At the r²SCAN level, LiErP4O12 (C2/c) shows an EFG V_zz (Li) of -0.181 ×10²¹ V/m², a Li quadrupolar asymmetry parameter η_Q of 0.31, a Li NQCC (absolute value) of 0.175 MHz and a highest pure quadrupole resonance frequency of lithium of 0.089 MHz.
According to r²SCAN, CeK2Si3O9 (P6_3/m) has an EFG V_zz (K) of 2.67 ×10²¹ V/m², a K quadrupolar asymmetry parameter η_Q of 0.00, a K NQCC (absolute value) of 3.89 MHz, a highest pure quadrupole resonance frequency of potassium of 1.95 MHz, an EFG V_zz (Ce) of 0.042 ×10²¹ V/m² and a Ce quadrupolar asymmetry parameter η_Q of 0.00.
At the r2SCAN+rVV10 level, RaAsF (Cmcm) shows an EFG V_zz (Ra) of -2.33 ×10²¹ V/m², a Ra quadrupolar asymmetry parameter η_Q of 0.58, an EFG V_zz (As) of 25.4 ×10²¹ V/m², an As quadrupolar asymmetry parameter η_Q of 0.36, an As NQCC (absolute value) of 191 MHz and a highest pure quadrupole resonance frequency of arsenic of 97.4 MHz.
At the r2SCAN+rVV10 level, HgYRbCl6 (P-31c) shows an EFG V_zz (Cl) of 6.21 ×10²¹ V/m², a Cl quadrupolar asymmetry parameter η_Q of 0.93, a Cl NQCC (absolute value) of 12.3 MHz and a highest pure quadrupole resonance frequency of chlorine of 6.96 MHz.
According to r²SCAN, PbZn2(BO3)2 (Pccn) has an EFG V_zz (B) of 2.68 ×10²¹ V/m², a B quadrupolar asymmetry parameter η_Q of 0.10, a B NQCC (absolute value) of 2.63 MHz and a highest pure quadrupole resonance frequency of boron of 1.32 MHz.
At the r²SCAN level, PbSr2Ge2 (Cmmm) shows an EFG V_zz (Sr) of 2.16 ×10²¹ V/m², a Sr quadrupolar asymmetry parameter η_Q of 0.78, a Sr NQCC (absolute value) of 16.0 MHz, a highest pure quadrupole resonance frequency of strontium of 2.52 MHz, an EFG V_zz (Pb) of -52.1 ×10²¹ V/m² and a Pb quadrupolar asymmetry parameter η_Q of 0.85.
At the r²SCAN level, Pt9Mg2Sc (P4/mmm) shows an EFG V_zz (Sc) of -0.04 ×10²¹ V/m², a Sc quadrupolar asymmetry parameter η_Q of 0.00, a Sc NQCC (absolute value) of 0.229 MHz, a highest pure quadrupole resonance frequency of scandium of 0.049 MHz, an EFG V_zz (Mg) of 0.06 ×10²¹ V/m² and a Mg quadrupolar asymmetry parameter η_Q of 0.00.
According to r²SCAN, AlCu2LaS4 (I222) has an EFG V_zz (S) of -3.22 ×10²¹ V/m², a S quadrupolar asymmetry parameter η_Q of 0.67, a S NQCC (absolute value) of 5.40 MHz and a highest pure quadrupole resonance frequency of sulfur of 2.90 MHz.
At the r²SCAN level, RhNb3(PO4)6 (R3) shows an EFG V_zz (Rh) of -0.133 ×10²¹ V/m² and a Rh quadrupolar asymmetry parameter η_Q of 0.00.
At the r²SCAN level, CuIrSiS4 (Imma) shows an EFG V_zz (Cu) of 0.34 ×10²¹ V/m², a Cu NQCC (absolute value) of 1.83 MHz, a highest pure quadrupole resonance frequency of copper of 0.917 MHz, an EFG V_zz (Si) of -2.41 ×10²¹ V/m² and a Si quadrupolar asymmetry parameter η_Q of 0.08.
According to r²SCAN, RhNb5Ti2 (Pbam) has an EFG V_zz (Ti) of -0.13 ×10²¹ V/m², a Ti quadrupolar asymmetry parameter η_Q of 0.64, a Ti NQCC (absolute value) of 0.794 MHz, a highest pure quadrupole resonance frequency of titanium of 0.163 MHz, an EFG V_zz (Rh) of 8.26 ×10²¹ V/m² and a Rh quadrupolar asymmetry parameter η_Q of 0.73.
According to r²SCAN, Sn2Ga2Ba (I4/mmm) has an EFG V_zz (Ba) of -0.81 ×10²¹ V/m², a Ba quadrupolar asymmetry parameter η_Q of 0.00, a Ba NQCC (absolute value) of 4.64 MHz, a highest pure quadrupole resonance frequency of barium of 2.32 MHz, an EFG V_zz (Ga) of -3.81 ×10²¹ V/m² and a Ga quadrupolar asymmetry parameter η_Q of 0.00.
At the r²SCAN level, TiLi2K4Ge4O13 (P4nc) shows an EFG V_zz (K) of 1.49 ×10²¹ V/m², a K quadrupolar asymmetry parameter η_Q of 0.20, a K NQCC (absolute value) of 2.17 MHz, a highest pure quadrupole resonance frequency of potassium of 1.09 MHz, an EFG V_zz (Li) of -0.077 ×10²¹ V/m² and a Li quadrupolar asymmetry parameter η_Q of 0.94.
According to r2SCAN+rVV10, GaRhCaBa (R3m) has an EFG V_zz (Ba) of -9.14 ×10²¹ V/m², a Ba quadrupolar asymmetry parameter η_Q of 0.00, a Ba NQCC (absolute value) of 52.2 MHz, a highest pure quadrupole resonance frequency of barium of 26.1 MHz, an EFG V_zz (Ca) of 0.33 ×10²¹ V/m² and a Ca quadrupolar asymmetry parameter η_Q of 0.00.
According to r2SCAN+U+rVV10, FeRb3Cl5 (I422) has an EFG V_zz (Fe) of 19.9 ×10²¹ V/m² and a Fe quadrupolar asymmetry parameter η_Q of 0.14.
According to r²SCAN, CuSrF5 (C2/c) has an EFG V_zz (Sr) of 2.09 ×10²¹ V/m², a Sr quadrupolar asymmetry parameter η_Q of 0.88, a Sr NQCC (absolute value) of 15.4 MHz, a highest pure quadrupole resonance frequency of strontium of 2.40 MHz, an EFG V_zz (Cu) of 8.37 ×10²¹ V/m² and a Cu quadrupolar asymmetry parameter η_Q of 0.86.
At the r²SCAN level, AlRuSi (P-1) shows an EFG V_zz (Ru) of 5.09 ×10²¹ V/m², a Ru quadrupolar asymmetry parameter η_Q of 0.29, a Ru NQCC (absolute value) of 56.6 MHz, a highest pure quadrupole resonance frequency of ruthenium of 16.7 MHz, an EFG V_zz (Al) of 1.62 ×10²¹ V/m² and an Al quadrupolar asymmetry parameter η_Q of 0.87.
According to r2SCAN+rVV10, ThAuRbTe3 (Cmcm) has an EFG V_zz (Rb) of -0.37 ×10²¹ V/m², a Rb NQCC (absolute value) of 1.20 MHz, a highest pure quadrupole resonance frequency of rubidium of 0.625 MHz, an EFG V_zz (Th) of 8.82 ×10²¹ V/m² and a Th quadrupolar asymmetry parameter η_Q of 0.36.
According to r²SCAN, Sn3Ca4Sr3N2 (Cmmm) has an EFG V_zz (N) of 1.63 ×10²¹ V/m², a N quadrupolar asymmetry parameter η_Q of 0.93, a N NQCC (absolute value) of 0.807 MHz and a highest pure quadrupole resonance frequency of nitrogen of 0.793 MHz.
According to r²SCAN, Ta3C2 (P-3m1) has an EFG V_zz (C) of 0.42 ×10²¹ V/m² and a C quadrupolar asymmetry parameter η_Q of 0.00.
According to r²SCAN, ZrHfSrRaO6 (P2_1/m) has an EFG V_zz (Hf) of -1.00 ×10²¹ V/m², a Hf quadrupolar asymmetry parameter η_Q of 0.54, a Hf NQCC (absolute value) of 81.7 MHz, a highest pure quadrupole resonance frequency of hafnium of 17.0 MHz, an EFG V_zz (Zr) of -0.51 ×10²¹ V/m² and a Zr quadrupolar asymmetry parameter η_Q of 0.19.
According to r²SCAN, Sn2FeTi6 (P-62m) has an EFG V_zz (Fe) of 8.95 ×10²¹ V/m², a Fe quadrupolar asymmetry parameter η_Q of 0.04, an EFG V_zz (Sn) of 19.2 ×10²¹ V/m² and a Sn quadrupolar asymmetry parameter η_Q of 0.01.
At the r2SCAN+U+rVV10 level, PuCuBr5 (C2/c) shows an EFG V_zz (Cu) of -1.84 ×10²¹ V/m², a Cu quadrupolar asymmetry parameter η_Q of 0.29, a Cu NQCC (absolute value) of 9.81 MHz and a highest pure quadrupole resonance frequency of copper of 4.97 MHz.
At the r²SCAN level, GaRhSr6 (Amm2) shows an EFG V_zz (Rh) of 7.07 ×10²¹ V/m², a Rh quadrupolar asymmetry parameter η_Q of 0.21, an EFG V_zz (Ga) of 7.43 ×10²¹ V/m², a Ga quadrupolar asymmetry parameter η_Q of 0.82, a Ga NQCC (absolute value) of 30.7 MHz and a highest pure quadrupole resonance frequency of gallium of 17.0 MHz.
At the r²SCAN level, NbLa3O7 (Pnma) shows an EFG V_zz (Nb) of 5.85 ×10²¹ V/m², a Nb quadrupolar asymmetry parameter η_Q of 0.46, a Nb NQCC (absolute value) of 45.3 MHz and a highest pure quadrupole resonance frequency of niobium of 7.41 MHz.
According to r2SCAN+U, Na6NiO4 (Cc) has an EFG V_zz (Ni) of -6.14 ×10²¹ V/m², a Ni quadrupolar asymmetry parameter η_Q of 0.23, a Ni NQCC (absolute value) of 24.1 MHz and a highest pure quadrupole resonance frequency of nickel of 12.1 MHz.
According to r²SCAN, AlRu2P (P4/mmm) has an EFG V_zz (Ru) of 0.58 ×10²¹ V/m², a Ru quadrupolar asymmetry parameter η_Q of 0.00, a Ru NQCC (absolute value) of 6.40 MHz, a highest pure quadrupole resonance frequency of ruthenium of 1.92 MHz, an EFG V_zz (Al) of 0.66 ×10²¹ V/m² and an Al quadrupolar asymmetry parameter η_Q of 0.00.
According to r²SCAN, TiYGe (P4/nmm) has an EFG V_zz (Y) of -2.84 ×10²¹ V/m², an Y quadrupolar asymmetry parameter η_Q of 0.00, an EFG V_zz (Ti) of -0.38 ×10²¹ V/m², a Ti quadrupolar asymmetry parameter η_Q of 0.00, a Ti NQCC (absolute value) of 2.29 MHz and a highest pure quadrupole resonance frequency of titanium of 0.491 MHz.
According to r²SCAN, Cd3Se2O6Cl2 (C2/m) has an EFG V_zz (Se) of -34.8 ×10²¹ V/m², a Se quadrupolar asymmetry parameter η_Q of 0.09, an EFG V_zz (Cl) of -7.83 ×10²¹ V/m², a Cl quadrupolar asymmetry parameter η_Q of 0.64, a Cl NQCC (absolute value) of 15.5 MHz and a highest pure quadrupole resonance frequency of chlorine of 8.25 MHz.
At the r²SCAN level, GaZnAg2 (Imm2) shows an EFG V_zz (Ga) of -4.65 ×10²¹ V/m², a Ga quadrupolar asymmetry parameter η_Q of 0.16, a Ga NQCC (absolute value) of 19.2 MHz and a highest pure quadrupole resonance frequency of gallium of 9.65 MHz.
At the r²SCAN level, In2Hf4BN (P-3m1) shows an EFG V_zz (In) of -25.0 ×10²¹ V/m², an In quadrupolar asymmetry parameter η_Q of 0.00, an In NQCC (absolute value) of 467 MHz, a highest pure quadrupole resonance frequency of indium of 77.8 MHz, an EFG V_zz (B) of 0.29 ×10²¹ V/m² and a B quadrupolar asymmetry parameter η_Q of 0.00.
At the r2SCAN+rVV10 level, GaLaBaSe4 (P2_1/m) shows an EFG V_zz (Ba) of -5.25 ×10²¹ V/m², a Ba quadrupolar asymmetry parameter η_Q of 0.51, a Ba NQCC (absolute value) of 29.9 MHz, a highest pure quadrupole resonance frequency of barium of 15.6 MHz, an EFG V_zz (La) of -9.34 ×10²¹ V/m² and a La quadrupolar asymmetry parameter η_Q of 0.98.